DFT results

When the (111) face of PuB6 in Pm-3m (3 B termination above Pu) is calculated with r2SCAN, the outer atoms move out from slab middle (B) is -0.14 Å.

We ran PBEsol on Er2Ir3Ga in R-3m and found that its volume is 17.3 Å³/atom.

We ran r2SCAN on BaZn2F6 in C2/m (remark: has imaginary modes; without LO-TO splitting) and found that its highest zone-center phonon is 462 cm-1.

When Ba2VO3(PO4) in Cm is calculated with r²SCAN shifted to the HSE06 gap, the refractive index at long wavelengths is 1.75, the electronic permittivity is 3.06, the refractive index at 589 nm is 1.78, the birefringence at long wavelengths is 0.046, the birefringence at 589 nm is 0.047 and the Abbe number is 35.

We ran Eliashberg theory (on r²SCAN's linear response, with PBEsol's spin-orbit correction) on Hf4BN3 in Pm-3m and found that its Sommerfeld coefficient γ in r2SCAN, with any correction for spin-orbit coupling is 7.90 mJ/(mol K²), its superconducting temperature by anisotropic Eliashberg theory in r2SCAN, with any correction for spin-orbit coupling is 4.5 K, its electron-phonon coupling λ is 0.60, its superconducting temperature by isotropic Eliashberg theory in r2SCAN, with any correction for spin-orbit coupling is 3.9 K, its spread of the superconducting gap over the Fermi surface in r2SCAN, with any correction for spin-orbit coupling is 61 % and its London penetration depth without defects in r2SCAN, with any correction for spin-orbit coupling is 44 nm.

When RbVP2O7 in P2_1/c is calculated with r²SCAN+U, the magnetic moment is 0.18 μB/atom.

We ran r²SCAN+rVV10 on P63/mmc Cr2AlC(0001) on Pbam Bi2Al4O9(010) (remark: this method failed a lab check: work of separation) and found that its work of separation is 2.22 J/m².

When Cs2NaLiZn2Se4 in C222 is calculated with PET-OMat-S (machine-learned potential), the volume is 28.3 Å³/atom.